According to r2SCAN meta-GGA, Y3Ir7Zn2 (space group R-3m) has a reflectance at 450 nm of 59 %, a reflectance at 550 nm of 61 %, a reflectance at 633 nm of 68 % and a reflectance at 650 nm of 68 %.
At the r2SCAN meta-GGA level, Gd2Sn2O7 (space group Fd-3m) shows a mean atoms-in-molecules (AIM) charge on Gd of 2.20 e, a mean atoms-in-molecules (AIM) charge on Sn of 2.58 e and a mean atoms-in-molecules (AIM) charge on O of -1.37 e.
According to r2SCAN meta-GGA, Ca6NbO8 (space group Fm-3m) has an average self-force constant of Ca of 144 N/m, an average self-force constant of Nb of 371 N/m and an average self-force constant of O of 134 N/m.
At the r2SCAN meta-GGA level, HfCuSiP (space group P4/nmm) shows a P 3p PDOS per atom integrated over occupied states of 4.0 and a P 3p-band center vs. EF (occupied states) of -4.68 eV.
At the r2SCAN meta-GGA level, PrRu4B4 (space group I41/acd) shows a ruthenium electric field gradient (Vzz) of -5.67 ×10²¹ V/m², a ruthenium electric field gradient (EFG) asymmetry parameter of 0.80, a magnitude of the Ru quadrupole coupling constant of 63.1 MHz, a highest ν_NQR(Ru) of 17.3 MHz, a boron electric field gradient (Vzz) of 0.38 ×10²¹ V/m² and a boron electric field gradient (EFG) asymmetry parameter of 0.73.
At the Hartree-Fock+SOC level, LiRhF4 (space group Cmmm) (-1.2% uniaxial strain along [010]) (remark: without LO-TO splitting) shows an ω_max(Γ) of 609 cm-1.
According to r2SCAN meta-GGA, Be2AlO2N (space group R3m) has a volume of 7.4 Å^3/atom.
At the r2SCAN+DMFT at 600 K level, Na2Ca2RuNb3O12 (space group P21/m) (double counting: following, bands: r2scan, kelvin: 600) shows a spectral weight on magnetic ions normalised to the total at the poorer edge of the DMFT energy gap, assigned 0 if there is no gap or a broad band sets it of 0.00 %.